Compound; Space group; Theory; Result; experiment
Lu₂KF₇; Cmmm; r2SCAN; "nearest neighbours (Lu–F) 2.13 Å; nearest neighbours (K–F) 2.95 Å"; -
CuNb₃; Pm3̄n; PBEsol; lowest optical phonon at the zone centre (negative if imaginary) 107.0 cm⁻¹; -
In₂O₃; Pbca; HSE06; "electronic permittivity 4.28; refractive index 2.07; birefringence 0.024; reflectance below the gap 0.121; electronic polarisability 7.81 Å³ per formula unit"; In2O3 (Ia-3): electronic permittivity = 3.95, refractive index = 2.043 (single crystal, at 800 nm)
CH3NH3SnCl3; Pm; r2SCAN+rVV10; "mean Bader charge (N) -1.11 e; mean Bader charge (H) 0.28 e; mean Bader charge (Sn) 1.31 e; mean Bader charge (C) 0.26 e; mean Bader charge (Cl) -0.71 e"; -